Crystal & Space group & Theory & Result \\
\hline
Ti6BSn2 & P-62m, #189 & PET-OMat-S (machine-learned potential) & volume of the conventional unit cell (Z = 1) 153.1 Å³ \\
AlInCdO4 & Imma, #74 & r²SCAN & volume of the conventional unit cell 338.4 Å³; number of formula units Z 4 \\
ZnNiPt2O6 & Cmmm & r²SCAN & volume of the conventional unit cell 211.8 Å³; number of formula units Z 2 \\
Be2TeS & P-4m2, #115 & PET-OMAD-S (machine-learned potential) & volume of the conventional unit cell 71.75 Å³; number of formula units Z 1 \\
CdAg3Na8 & P422, #89 & r2SCAN+rVV10 & volume of the conventional unit cell (12 atoms) 323.4 Å³ \\
Fe2Ge3O8 & P43212, #96 & r2SCAN+U & volume of the conventional unit cell 573.6 Å³; number of formula units Z 4; volume per atom 11.03 Å³ \\
Sn4SiC3 & P-6m2, #187 & r2SCAN+rVV10 & volume of the conventional unit cell 163.2 Å³; number of formula units Z 1 \\
OsAgTlCl6 & C2, #5 & r2SCAN+rVV10 & volume of the conventional unit cell 484.9 Å³; number of atoms in the cell 18 \\
ZnPb2S3 & Cmcm, #63 & PET-MAD-S 1.6 (machine-learned potential) & volume of the conventional unit cell 569.5 Å³; number of formula units Z 4 \\
Mo3KTe3 & P63/m, #176 & r2SCAN+rVV10 & volume of the conventional unit cell 369.5 Å³; number of atoms in the cell 14 \\
CuHg2InSe4 & Cm & r2SCAN+rVV10 & volume of the conventional unit cell 423.0 Å³; number of formula units Z 2 \\
Ti6K5Te12 & Cm, #8 & r2SCAN+rVV10 & volume of the conventional unit cell (Z = 2) 1398 Å³ \\
trirutile MgSb2O6 & - & r²SCAN & volume of the conventional unit cell (Z = 2) 201.8 Å³; volume per atom 11.21 Å³ \\
ZnPt6Rh5 & Immm, #71 & r²SCAN & volume of the conventional unit cell (Z = 2) 348.0 Å³ \\
GaNaBr3 & P21/m, #11 & r2SCAN+rVV10 & volume of the conventional unit cell (Z = 4) 601.8 Å³; volume per atom 30.09 Å³ \\
HgZnS2 & R3m & LDA & volume of the conventional unit cell (hexagonal axes) 505.0 Å³; number of atoms in the cell 24 \\
KNb3O8 & Cmcm & PBE & volume of the conventional unit cell 750.7 Å³; number of atoms in the cell 48; volume per atom 15.64 Å³ \\
Hg2SSe & R3m, #160 & PBEsol & volume of the conventional unit cell (hexagonal axes) 326.8 Å³; number of formula units Z 3 \\
Ir3P2 & P-4m2, #115 & r2SCAN+rVV10 & volume of the conventional unit cell 71.41 Å³; number of atoms in the cell 5 \\
Pd2NiTe2 & Ibam & r²SCAN & volume of the conventional unit cell (20 atoms) 373.4 Å³ \\
RuAs4 & C2/c, #15 & r2SCAN+rVV10 & volume of the conventional unit cell (Z = 4) 386.4 Å³; volume per atom 19.32 Å³ \\
Al4AgLa5 & P4/mmm, #123 & r²SCAN & volume of the conventional unit cell 277.3 Å³; number of atoms in the cell 10 \\
B1 NaI & - & r2SCAN+D4 & volume of the conventional unit cell 265.8 Å³; number of atoms in the cell 8 \\
Sn2Pd2Ir2Hf4SbAs & R3m, #160 & MS2 & volume of the conventional unit cell (hexagonal axes) 722.2 Å³; number of formula units Z 3; volume per atom 20.06 Å³ \\
GeVCSn & P-4m2, #115 & PBE & volume of the conventional unit cell 148.5 Å³; number of atoms in the cell 8; volume per atom 18.56 Å³ \\
SnCdSe & P3m1, #156 & LDA & volume of the conventional unit cell (Z = 1) 73.07 Å³ \\
InMg & Pm-3m, #221 & AM05 & volume of the conventional unit cell 46.47 Å³; number of formula units Z 1 \\
TiPtSi & Pnma & LDA & volume of the conventional unit cell (12 atoms) 171.1 Å³ \\
half-Heusler ScPdBi & F-43m & r²SCAN & volume of the conventional unit cell 270.7 Å³; number of atoms in the cell 12; volume per atom 22.56 Å³ \\
Al4ScLuS8 & C2/m, #12 & PET-MAD-S 1.6 (machine-learned potential) & volume of the conventional unit cell 554.4 Å³; number of formula units Z 2 \\
SnMg2SiP4 & I-4, #82 & PBE & volume of the conventional unit cell 372.7 Å³; number of formula units Z 2 \\
LaLiCs2I6 & P-3m1, #164 & r2SCAN+rVV10 & volume of the conventional unit cell (Z = 1) 437.0 Å³; volume per atom 43.70 Å³ \\